Simulation summary

When tetragonal RhCoNb₂ (P4/mmm) is calculated with r²SCAN, the magnitude of C_Q(Co) is 11.1 MHz, the highest Co NQR frequency is 2.38 MHz, the EFG tensor eigenvalue V_zz for Rh is 5.02 ×10²¹ V/m² and the η of the EFG at Rh is 0.00.
When P4/mmm MnIr(112) on R-3m SrCN2(01-12) is calculated with r²SCAN+rVV10 (remark: this method failed a lab check: work of separation), the work per unit area to separate the interface into two free surfaces is 1.43 J m-2.
When hexagonal CuPdSr₂P₂ (P-6m2) is calculated with r²SCAN, the unscreened Drude plasma frequency ħω_p is 3.67 eV, the minimum unscreened plasma energy over polarizations is 0.10 eV, the energy of the lowest plasmon mode is 13.86 eV, the total solar absorptance of an opaque surface is 58 %, the visible light transmission (VLT) through a 10 nm film is 44 % and the spectral extent of optical hyperbolicity is 0.51 eV.
When Ga_{Si} in GaLiSi₂O₆ clinopyroxene (C2/c) is calculated with r²SCAN with HSE06 band edges (remark: The perfect crystal gains by a distortion that a defect or a carrier set off in another calculation, so it is probably unstable at 0 K, and these numbers are for the undistorted form), the ZPL of the conduction-band-to-defect transition (initial charge state 0) is 5.06 eV, the structural relaxation energy after a defect of charge 0 captures an electron is 1.26 eV, the mean phonon energy ħω for electron capture at q = 0 is 64 meV, the lower-bound Huang-Rhys factor for capture of an electron by the defect with charge 0 is 19.7, the classical barrier for electron capture by multiphonon emission at a center of charge 0 is 2.88 eV and the PL band maximum ħω_max for radiative capture of a CBM electron in charge state 0 is 3.80 eV.
We ran GGA-PBEsol on WC-type NbN (P-6m2) (+3.6% shear strain between [11-20] and [0001]) (remark: without LO-TO splitting) and found that its highest Γ-point phonon frequency is 580 cm^-1.
We ran r²SCAN on monoclinic IrLaCa₂O₆ (P2₁/c) and found that its DOS at the Fermi level is 0.062 per eV per atom.
We ran a dielectric-dependent hybrid with spin–orbit coupling on the junction between Ba₀.₅Sr₀.₅HfO₃ and lead metastannate, strained to NdScO₃ (001) and found that its VBO (Ba₀.₅Sr₀.₅HfO₃ relative to PbSnO₃) is -0.992 eV, its calculated energy gap of Ba₀.₅Sr₀.₅HfO₃ is 6.031 eV and its calculated energy gap of PbSnO₃ is 3.064 eV.
When tetragonal AuPd₉Te₂ (P4/mmm) is calculated with r²SCAN, the resistivity × MFP, worst axis is 35.7 ×10⁻¹⁶ Ω m².
When orthorhombic Na₄P₃ (Cmcm) is calculated with r²SCAN, the phosphorus 3p density of states at the Fermi energy per eV per phosphorus atom is 0.28.
When a nanosheet of GaInSSe₂ (double layer, interlayer rotation 180°, Se at the Ga top site) is calculated with CHGNet 0.3.0+D3(BJ) (machine-learned potential), the interlayer binding energy of the bilayer is 0.380 J m-2.
When P-4m2 AlGaAs2(001) [zincblende (100)] on F-43m GaAs(100), fit 2 is calculated with r²SCAN+rVV10, the min. cross-interface atomic distance is 2.45 Å and the dipole-induced energy shift at the interface is 0.07 eV.
We ran r²SCAN+U on rhombohedral WAm₆MgO₁₂ (R-3) and found that its atomic volume is 15 A^3/atom.
We ran r²SCAN on Y3PTe2 (P-3m1) and found that its ΔH_f is -1.7 eV/atom.
We ran r²SCAN on tetragonal Ni₃Mn₂ (I4/mmm) (remark: not the ground state) and found that its density of states within about 0.2 eV of the Fermi energy is 0.661 states/eV per atom, its spin polarization near the Fermi level is -54.79 % and its largest single-site spin moment (m_max) is 3.753 μB.
When CaMgGe2O6 (C2/c) is calculated with r²SCAN, the magnitude of C_Q(Mg) is 15.6 MHz, the highest Mg NQR frequency is 4.69 MHz, the EFG tensor eigenvalue V_zz for Ge is -11.2 ×10²¹ V/m², the η of the EFG at Ge is 0.51, the magnitude of C_Q(Ge) is 53.2 MHz and the highest Ge NQR frequency is 8.67 MHz.
When orthorhombic CuBaF₅ (Immm) is calculated with r²SCAN, the specific heat at constant volume at 298 K is 0.503 J/(g K).
When monoclinic Al₂Zn₂S₅ (P2₁) is calculated with r²SCAN, the C11 is 91.7 GPa, the C12 is 18.9 GPa, the C13 is 29.5 GPa, the C22 is 108 GPa, the C23 is 17.6 GPa and the C33 is 91.6 GPa.
We ran rVV10 on triclinic C₆H₈Al₂O₄ (P-1) (uniaxially strained by -1% along [001]) and found that its calculated energy gap is 2.8 eV.
When orthorhombic GeSe₂ (Fdd2) (under biaxial strain of +1.2% in the (100) plane) is calculated with GGA-PBEsol, the calculated direct gap E_g,dir is 1.475 eV. As measured, unstrained GeSe2 (P21/c) has a band gap of 2.5 eV (crystalline).
When orthorhombic Cu₄Zr₃Ge₄ (Immm) is calculated with r²SCAN, the mean imaginary part of the interband dielectric function from 800 to 2500 nm is 24.
When orthorhombic SiP₄O₁₂ (Pbcn) is calculated with HSE06, on the structure from r²SCAN, of the electrons alone, at long wavelengths, the HSE06 birefringence is 0.018 and the refractive index from the HSE06 hybrid functional is 1.524.
When C14H17BrN2 (P21) is calculated with r²SCAN+rVV10, the electron occupation of the 2p subshell per carbon atom is 2.9, the normalized first moment of the occupied C 2p projected density of states about the VBM is -4.58 eV, the electron occupation of the 1s subshell per hydrogen atom is 0.6, the normalized first moment of the occupied H 1s projected density of states about the VBM is -5.80 eV, the electron occupation of the 2p subshell per nitrogen atom is 4.0 and the normalized first moment of the occupied N 2p projected density of states about the VBM is -5.80 eV.
When monoclinic InLiP₂O₇ (P2₁) (calculated at 600 K) is calculated with r²SCAN, the frequency at 50% cumulative lattice thermal conductivity is 49 cm^-1 and the frequency at 90% cumulative lattice thermal conductivity is 184 cm^-1.
When rhombohedral Rh₃Zn₂O₈ (R-3m) is calculated with r²SCAN, the bulk modulus K is 154 GPa.
We ran r²SCAN+U on rhombohedral MnFeTiP₃O₁₂ (R3c) and found that its convex hull distance ΔE_hull is 0.0 meV/atom and its ρ is 3.31 g/cm³.
When glassy Fe₀.₇₇B₀.₁₄P₀.₀₉ is calculated with r²SCAN (remark: a learned potential made the glass), the harmonic lattice specific heat C_V at 100 K is 0.241 J/(g K), the harmonic lattice specific heat C_V at 150 K is 0.339 J/(g K), the harmonic lattice specific heat C_V at 200 K is 0.398 J/(g K), the harmonic lattice specific heat C_V at 250 K is 0.434 J/(g K), the harmonic lattice specific heat C_V at 300 K is 0.457 J/(g K) and the harmonic lattice specific heat C_V at 400 K is 0.484 J/(g K).
When the (11-20) surface of CaPdCuGa (R3m) (17.1 Å film) is calculated with HSE (remark: doubtful: it includes the strain energy of another functional's geometry), the surface formation energy is 1.1 J m-2.
When BaSrNi4V4O16 (I-4c2) is calculated with r²SCAN+U shifted to the HSE06 gap, the n(0) is 2.12, the clamped-ion dielectric permittivity ε(∞) is 4.50, the index of refraction n for 589 nm light is 2.19, the optical anisotropy Δn in the long-wavelength limit is 0.035, the birefringence Δn at 589 nm is 0.038 and the reciprocal dispersive power is 23.
We ran r²SCAN+U on monoclinic TiCrYO₆ (Cc) and found that its linear pressure coefficient of E_g is -3.4 meV/GPa, its calculated dE_g/d ln V is 0.50 eV, its calculated a_V (lowest direct gap) is 0.47 eV, its slope of ln(magnetic moment) vs. ln(volume) is 0.73 and its K is 149 GPa.
When LiSrTlCl6 (P312) is calculated with r²SCAN, the atomic volume is 27 A^3/atom.
When CaCoIrB2 (I-4m2) is calculated with r²SCAN, the unscreened Drude plasma frequency ħω_p is 1.93 eV, the minimum unscreened plasma energy over polarizations is 1.47 eV, the energy of the lowest plasmon mode is 16.96 eV, the total solar absorptance of an opaque surface is 53 %, the visible light transmission (VLT) through a 10 nm film is 40 % and the spectral extent of optical hyperbolicity is 0.00 eV.
When orthorhombic ordered In₂Se₀.₅S₂.₅ (Pmmn) is calculated with r²SCAN+rVV10, the mean atoms-in-molecules (AIM) basin volume for In is 17.2 Å³, the mean atoms-in-molecules (AIM) basin volume for Se is 31.4 Å³ and the mean atoms-in-molecules (AIM) basin volume for S is 28.6 Å³.